When V_{Ge} in ilmenite-type zinc metagermanate (#148) is calculated with DFT-HSE06, the transition level above valence band (-3/-4) is 2.74 eV and the transition level below conduction band (-3/-4) is 1.68 eV.
We ran DFT-r2SCAN on trigonal strontium silver aluminum fluoride (SrAgAlF6) (#163) and found that its field gradient Vzz (Ag) is 6.84 ×10²¹ V/m², its field gradient's asymmetry (Ag) is 0.00, its field gradient Vzz (Sr) is 7.92 ×10²¹ V/m², its field gradient's asymmetry (Sr) is 0.00, its quadrupole coupling size (Sr) is 58.4 MHz and its highest NQR line (Sr) is 9.74 MHz.
When orthorhombic yttrium copper indium sulfide (Y2CuInS4) (#63) is calculated with DFT-r2SCAN (remark: without LO-TO splitting), the highest zone-center phonon is 337 cm-1.
When HoOCl (P4/nmm) is calculated with DFT-r2SCAN, the rms displacement along one axis at 298 K (Ho) is 0.076 Å, the rms displacement along one axis at 298 K (O) is 0.081 Å and the rms displacement along one axis at 298 K (Cl) is 0.111 Å.